Computed values

PBEsol+SOC gives tetragonal AlBAs2 (space group P-4m2) (-1% biaxial strain parallel to (001)) an electron effective mass of 0.42 mₑ.